Formula	Space group	Theory	Result
Hf5Ba4KN10	P4/n, No. 85	r2SCAN	unit cell volume (40 atoms) 716.4 Å³; volume per atom 17.91 Å³
CdHfSc4	P4/mmm, No. 123	WC	unit cell volume 133.8 Å³; number of atoms in the cell 6
PuK2O4	I4/mmm, No. 139	r2SCAN	unit cell volume (14 atoms) 241.9 Å³; volume per atom 17.28 Å³
BiHg2Ba4AsSb2	Pm, No. 6	HSE06	unit cell volume 368.3 Å³; number of formula units Z 1; volume per atom 36.83 Å³